We ran r²SCAN+U on Fe2LiMnO4 (P1) and found that its mass per unit volume is 5.01 g/cc and its decomposition energy ΔEd (compound minus competing phases) is 25 meV atom⁻¹.